Simulation summary

melt-quenched amorphous Sb–Se (32 at.% Sb and 68 at.% Se) | r²SCAN+rVV10 | density ρ 5.09 g/cc
BiGeSe₃ (R3̄, no. 148), non-spin-polarized | r²SCAN+rVV10 | density ρ 6.19 g/cc | cohesive energy (E_coh) 3.32 eV atom⁻¹
intermetallic YFeIr (P4₁22, no. 91) | r²SCAN | density ρ 10.76 g/cc | cohesive energy (E_coh) 5.87 eV atom⁻¹ | DOS(E_F) 0.691 per eV per atom
Ge₁₀Si₃O₂₆ (P4₂/mnm, no. 136) | r²SCAN | density ρ 5.83 g/cc | cohesive energy (E_coh) 5.30 eV atom⁻¹